NiCu2Sn2 in P-6m2, +1.2% shear strain between [1-100] and [0001]; MACE-MPA-0 (machine-learned potential); lowest ω_opt(Γ) (< 0 if imaginary): 68.58 cm⁻¹
BaRhSn3 in I4mm; r²SCAN; PDOS(EF) of barium 5d orbitals per eV per atom of Ba: 0.27; PDOS(EF) of rhodium 4d orbitals per eV per atom of Rh: 0.42; PDOS(EF) of tin 5s orbitals per eV per atom of Sn: 0.057; PDOS(EF) of tin 5p orbitals per eV per atom of Sn: 0.30
titanium tin platinum telluride Ti2SnPtTe8 in No. 10; r²SCAN+D3(BJ); volume per atom: 29 A^3/atom
Fm-3m TiC(100) on Pnma BaCeO3(010); r²SCAN+rVV10; minimum interfacial distance: 2.02 Å; interfacial dipole: 2.35 eV
strontium lead fluoride SrPbF4 in No. 166, lattice parameters set to SrCaF4 values; HSE; calculated minimum direct band gap: 6.221 eV
rubidium cerium vanadium selenide Rb2Ce2VSe6 in No. 12; r²SCAN+rVV10 shifted to the HSE06 gap; calculated blueshift of the absorption onset from the bandgap: 0.12 eV; E_onset (direct absorption, α = 10/μm): 0.66 eV; α_dir(589 nm): 17 per μm; maximum theoretical PV efficiency for a 0.5-micrometer-thick absorber (direct absorption only): 0.4 %
W-Ag-Cu compound WAg2Cu in No. 47; PET-MAD-S 1.6 (machine-learned potential); lowest ω_opt(Γ) (< 0 if imaginary): 46.12 cm⁻¹
Zr4V2Zn3C3 in C2/c; r²SCAN; average Bader volume of Zr: 14.0 Å^3; average Bader volume of V: 10.3 Å^3; average Bader volume of Zn: 20.7 Å^3; average Bader volume of C: 13.2 Å^3
largely disordered Zn in contact with HfSiO4, with 7 O/nm² at the interface; r²SCAN with HSE06 band edges (remark: a learned potential made the glass; doubtful); p-type SBH: 4.214 eV
Pd-Cu-Au compound Pd9Cu2Au in No. 123; r²SCAN; rigidity modulus: 49.7 GPa; Young's modulus E: 136 GPa; Poisson coefficient: 0.37; mass per unit volume: 12.1 g/cm^3; bulk modulus B: 177 GPa; universal anisotropy factor AU: 1.2
LiNbO2 in P63/mmc; r²SCAN+rVV10; calculated band gap Eg: 1.9 eV
quadruple perovskite TmCu3Mn4O12 in Im-3; r²SCAN+U; nearest-neighbour bond length d(Mn–O): 1.91 Å; nearest-neighbour bond length d(Cu–O): 1.96 Å; nearest-neighbour bond length d(Tm–O): 2.50 Å
silver tantalate (AgTaO3) in No. 167, p-type carriers; HSE06 + SOC; Seebeck coefficient α for a doping density of 1e+18/cm³ at 300 K: 770 uV/K; Seebeck coefficient α for a doping density of 1e+19/cm³ at 300 K: 572 uV/K; Seebeck coefficient α for a doping density of 1e+20/cm³ at 300 K: 374 uV/K; Seebeck coefficient α for a doping density of 1e+21/cm³ at 300 K: 187 uV/K
Ni3Rh4 in Immm; r²SCAN; PDOS(EF) of nickel 3d orbitals per eV per atom of Ni: 0.88; PDOS(EF) of rhodium 4d orbitals per eV per atom of Rh: 1.20
scandium ruthenium germanide Sc2RuGe2 in No. 12; r²SCAN; unscreened free-electron (Drude) plasma energy: 1.98 eV; minimum unscreened ħω_p over polarizations: 1.60 eV; lowest plasmon energy: 17.35 eV; solar absorptance of an opaque sample: 50 %; visible transmittance T_vis at a film thickness of 10 nm: 27 %; width of the hyperbolic frequency range: 0.00 eV
Y-Ag-Al compound Y4AgAl3 in No. 123, (1 1 0) slab, film thickness 7.5 Å; GGA-PBEsol; E_surf: 1.3 J/m^2